compound & symmetry & theory & result \\
\hline
ZnAlInO$_{4}$ & R3m, rhombohedral & DFT (PBE) & unit cell volume (hexagonal axes) 244.0 Å³; number of formula units Z 3 \\
GaCdF$_{5}$ & C2/c, monoclinic & r2SCAN meta-GGA & cell volume V 381.9 Å³; number of atoms in the cell 28 \\
Cu6GeMoS8 & F-43m & r2SCAN meta-GGA & unit-cell volume 1158 Å³; number of formula units Z 4 \\
Nb$_{4}$CN$_{3}$ & Cmmm, orthorhombic & DFT (PBEsol) & unit cell volume (Z = 2) 174.3 Å³; volume per atom 10.90 Å³ \\
PbTl$_{3}$KS$_{3}$ & Cc, monoclinic & r2SCAN meta-GGA & unit cell volume 917.1 Å³; number of formula units Z 4 \\
MoNi5 & P-62m & BEEF-vdW & cell volume V 70.25 Å³; number of formula units Z 1 \\
Be$_{7}$SiN$_{6}$ & Pmm2, orthorhombic & r2SCAN meta-GGA & unit cell volume (14 atoms) 99.54 Å³ \\
WSiC$_{2}$ & R3m, rhombohedral & DFT (PBEsol) & volume of the conventional unit cell (hexagonal axes) 138.1 Å³; number of atoms in the cell 12 \\
W$_{3}$Ta$_{2}$Nb & P-3m1, trigonal & r2SCAN meta-GGA & conventional cell volume (6 atoms) 100.6 Å³ \\
MoNaFr$_{2}$I$_{6}$ & Fm-3m, cubic & r²SCAN+U+rVV10 & cell volume (40 atoms) 1661 Å³ \\
Al$_{3}$Cu$_{2}$Ag & C2, monoclinic & DFT (PBEsol) & cell volume V (12 atoms) 171.0 Å³ \\
ordered K$_{0.5}$Rb$_{0.5}$MnF$_{3}$ & Fm-3m, cubic & DFT (PBEsol) & unit cell volume (40 atoms) 586.3 Å³ \\
ordered ZnGe$_{0.5}$Si$_{0.5}$Sb$_{2}$ & I-4, tetragonal & mBEEF & unit cell volume 446.2 Å³; number of atoms in the cell 16; volume per atom 27.89 Å³ \\
In$_{2}$Al$_{2}$Mo$_{2}$Sc & Imm2, orthorhombic & DFT (PBEsol) & volume of the unit cell (Z = 2) 251.6 Å³ \\
HgS & Cm, monoclinic & MACE-MPA-0+D3(BJ) (machine-learned potential) & cell volume V 626.2 Å³; number of atoms in the cell 24 \\
MoZr$_{7}$O$_{16}$ & P1, triclinic & r2SCAN meta-GGA & conventional cell volume 270.2 Å³; number of formula units Z 1 \\
Ca$_{3}$GeS$_{4}$ & R3m, rhombohedral & r²SCAN+rVV10 & conventional cell volume (hexagonal axes) 544.8 Å³; number of formula units Z 3; volume per atom 22.70 Å³ \\
ordered PbZr$_{0.5}$Ti$_{0.5}$O$_{3}$ & P4mm, tetragonal & SevenNet-l3i5 (machine-learned potential) & unit-cell volume 143.8 Å³; number of atoms in the cell 10 \\
Y$_{2}$O$_{2}$Te & I4/mmm, tetragonal & r2SCAN meta-GGA & unit cell volume (Z = 2) 191.9 Å³; volume per atom 19.19 Å³ \\
Be$_{2}$SrP$_{2}$ & I4/mmm, tetragonal & TM & unit cell volume 164.1 Å³; number of atoms in the cell 10 \\
Lu$_{3}$YCa$_{2}$O$_{8}$ & Cm, monoclinic & DFT (PBEsol) & cell volume V 374.3 Å³; number of formula units Z 2 \\
MnF$_{5}$ & Pnma, orthorhombic & r²SCAN+rVV10 & conventional cell volume 310.1 Å³; number of formula units Z 4; volume per atom 12.92 Å³ \\
ZnHgTe$_{2}$ & Pmc2$_{1}$, orthorhombic & DFT (PBE) & volume of the conventional unit cell 263.6 Å³; number of formula units Z 2 \\
MgY2ScAs & P4/mmm & DFT (PBEsol) & cell volume V 145.4 Å³; number of formula units Z 1 \\